Simulation summary

formula	symmetry	functional	result
monoclinic NaTi₂BrCl₈	C2/c	r2SCAN+U+rVV10	volume of the unit cell 1210 Å³; number of atoms in the cell 48
monoclinic Pt₂GeSi	P2₁/m	MACE-MPA-0 (machine-learned potential)	cell volume V 127.6 Å³; number of formula units Z 2
orthorhombic SnGeTe₂	Imma	PET-OMAD-S (machine-learned potential)	cell volume V 905.4 Å³; number of formula units Z 8
CaAg2Bi2	P21/m	r2SCAN+rVV10	unit cell volume (10 atoms) 270.0 Å³
monoclinic chromium tantalum oxide (Cr₂TaO₆)	C2/m	r2SCAN+U+rVV10	unit cell volume (Z = 4) 371.9 Å³
cubic molybdenum gallium telluride (Mo₄GaTe₈)	F4̄3m	DFT (PBE)	unit-cell volume 1324 Å³; number of atoms in the cell 52; volume per atom 25.45 Å³
monoclinic intermetallic LaPt₂Sn₂	P2₁/m	DFT (r2SCAN)	cell volume V (Z = 2) 227.9 Å³; volume per atom 22.79 Å³
Lu2Co2Zn	Cmmm	DFT (r2SCAN)	unit-cell volume (10 atoms) 182.1 Å³